Crystal  Space group  Case  Functional  Remark  Extinction coefficient at 589 nm
monoclinic Sn2BiAsSe2S3  Cm  -  r²SCAN  doubtful  2.237
YLuN2  P-3m1  at 16 GPa  r²SCAN  doubtful  0.847